Computed values

At the r²SCAN+rVV10 level, ZnInGaTeSe3 (P1) shows an effective hole mass along a direction tilted 27° from the c axis of 0.24 mₑ, a hole mass 24° off the (010) normal of 1.3 mₑ and a hole effective mass at 34° from the normal to the bc plane of 3.3 mₑ.

According to r²SCAN+U, LiMnF4·H2O (Pnma) has a hole eff. mass (a direction) of 3.1 mₑ, a hole effective mass along c of 3.3 mₑ and a hole effective mass along the b axis of 9.5 mₑ.